Calculated properties

We ran GGA-PBEsol on Hf3NbO8 (space group P-4m2) and found that its unit cell volume (12 atoms) is 128.0 Å³. When Cd5 S3 Se3 Zn1 (space group P3m1) is calculated with PBE+D4, the unit cell volume is 314.4 Å³ and the number of formula units Z is 1. When Na3SeH (space group Pm-3m) is calculated with PBEsol+D3(BJ), the unit cell volume is 84.98 Å³ and the number of formula units Z is 1. When ZrWSe4 (space group Pc) is calculated with GFN1-xTB (tight binding) (remark: doubtful: it relaxed to a cell whose proportions differ from the given one's by over 8%), the unit cell volume (Z = 2) is 256.2 Å³ and the volume per atom is 21.35 Å³. We ran HSE on Ni1 Ru5 W2 (space group Amm2) and found that its unit cell volume (16 atoms) is 215.6 Å³. When rocksalt tantalum carbide (space group Fm3̄m) is calculated with r²SCAN, the unit cell volume (8 atoms) is 88.85 Å³ and the volume per atom is 11.11 Å³. We ran GGA-PBE on As8 Ge1 Si4 Sn1 (space group Pm) and found that its unit cell volume is 361.5 Å³, its number of atoms in the cell is 14 and its volume per atom is 25.82 Å³. We ran GFN1-xTB (tight binding) on AgCu8 (space group C2/m) and found that its unit cell volume (18 atoms) is 260.7 Å³.